DFT results

| Formula | Space group | Method | Result |
|---|---|---|---|
| NaLiZnTe2 | P3m1 | HSE06 hybrid DFT | unit-cell volume 132.3 Å³; number of formula units Z 1 |
| Sr3ScRhO6 | R-3c | r2SCAN+rVV10 | unit-cell volume (hexagonal axes, 66 atoms) 885.7 Å³ |
| rhombohedral AlScO₃ | R3m | PET-MAD-S 1.6 (machine-learned potential) | unit-cell volume (hexagonal axes, 15 atoms) 155.5 Å³; volume per atom 10.37 Å³ |
| tetragonal NiFe₂Co | P4/mmm | DFT (PBE) | unit-cell volume (Z = 1) 45.27 Å³ |
| Pt | Fm-3m | DFT (PBEsol) | unit-cell volume (4 atoms) 60.05 Å³; volume per atom 15.01 Å³ |
| tetragonal Ba₂Al₄Si₃Sn | P4̄m2 | PET-MAD-S 1.6 (machine-learned potential) | unit-cell volume 229.4 Å³; number of formula units Z 1; volume per atom 22.94 Å³ |
| tetragonal Be₂OCN₂ | P4̄m2 | r2SCAN+rVV10 | unit-cell volume 49.80 Å³; number of atoms in the cell 6 |
| orthorhombic HgMgSe₂ | Pmn2₁ | DFT (PBEsol) | unit-cell volume 220.1 Å³; number of atoms in the cell 8 |
| orthorhombic Bi₂Ca₄SrO₂ | Pmm2 | HSE06 hybrid DFT | unit-cell volume 226.6 Å³; number of atoms in the cell 9; volume per atom 25.18 Å³ |
| orthorhombic Cs₂Ba₃P₄O₁₄ | P2₁2₁2₁ | optB86b-vdW | unit-cell volume (92 atoms) 1614 Å³; volume per atom 17.54 Å³ |
| NiZrTe2 | Pmna | r2SCAN meta-GGA | unit-cell volume 415.2 Å³; number of atoms in the cell 16 |
| ZrPtGa | P-62m | r2SCAN meta-GGA | unit-cell volume 158.5 Å³; number of formula units Z 3 |
| rocksalt NaBr | Fm3̄m | DFT (PBEsol) | unit-cell volume (8 atoms) 207.0 Å³ |
| tetragonal PdMoV₂ | P4/mmm | HSE06 hybrid DFT | unit-cell volume (Z = 1) 56.41 Å³ |
| Cd3ZnS3Se | Pm | Stillinger-Weber (force field) | unit-cell volume (8 atoms) 194.3 Å³ |
| wurtzite AlN | - | PBEsol+D3(BJ) | unit-cell volume (Z = 2) 41.19 Å³; volume per atom 10.30 Å³ |
| SiSn | P63mc | PET-OMAD-S (machine-learned potential) | unit-cell volume 107.5 Å³; number of atoms in the cell 4; volume per atom 26.88 Å³ |
| orthorhombic SnSiC₂ | Pmm2 | r2SCAN+rVV10 | unit-cell volume 60.59 Å³; number of formula units Z 1; volume per atom 15.15 Å³ |
| tetragonal Pd₂Mo₃ | I4/mmm | rMS-RPBEl | unit-cell volume 150.8 Å³; number of formula units Z 2 |
| tetragonal Al₄GaIr₅ | P4/mmm | r2SCAN meta-GGA | unit-cell volume 135.0 Å³; number of formula units Z 1 |
| tetragonal Hf₂SiGeO₈ | I4̄m2 | DFT-LDA | unit-cell volume 261.7 Å³; number of formula units Z 2 |
| rhombohedral Al₃Sc | R3̄m | MS-B86bl | unit-cell volume (hexagonal axes) 209.0 Å³; number of formula units Z 3 |
| monoclinic Al₂Ga₃InAs₆ | C2 | r2SCAN meta-GGA | unit-cell volume (24 atoms) 567.8 Å³ |
| Ca2AgSb | Fm-3m | DFT (PBEsol) | unit-cell volume 411.8 Å³; number of atoms in the cell 16 |
| monoclinic PtHgSe₂ | C2/m | r2SCAN+rVV10 | unit-cell volume 189.8 Å³; number of atoms in the cell 8 |
| triclinic TcAl₆CdAg₈F₃₂ | P1̄ | r2SCAN meta-GGA | unit-cell volume 594.7 Å³; number of atoms in the cell 48 |
| rhombohedral Zn₂Hg₂SSe₃ | R3m | r2SCAN meta-GGA | unit-cell volume (hexagonal axes) 602.9 Å³; number of atoms in the cell 24 |
| TiWAlC | P63mc | PET-OMat-S (machine-learned potential) | unit-cell volume 108.0 Å³; number of formula units Z 2 |
| trigonal TaSn₂Sc₃Ca₃O₁₄ | P321 | r2SCAN meta-GGA | unit-cell volume 323.2 Å³; number of formula units Z 1 |
| dhcp Al | - | DFT-LDA | unit-cell volume 63.65 Å³; number of atoms in the cell 4 |
| monoclinic Pt₁₁MnGe₂₄ | P2/m | DFT (PBEsol) | unit-cell volume (Z = 1) 622.8 Å³ |
| monoclinic Ga₂ZnSe₃S | Cm | HISS+SOC | unit-cell volume 322.3 Å³; number of formula units Z 2 |